First-principles data

Within r²SCANh, delafossite cuprous ferrite (R3̄m, rhombohedral) is found to have a cell volume (hexagonal axes) of 135.6 Å³, a number of atoms in the cell of 12 and a volume per atom of 11.30 Å³.